Calculated properties

| compound | symmetry | theory | energy of formation [eV/atom] |
|---|---|---|---|
| hexagonal InAlS₃ | P6₁ | r²SCAN+rVV10 | -1.02 |